hexagonal close-packed osmium by DFT-LDA -> unit cell volume (2 atoms) 27.32 Å³
Ni9PtFeMn (Amm2) by DFT (PBEsol) -> unit cell volume (24 atoms) 265.3 Å³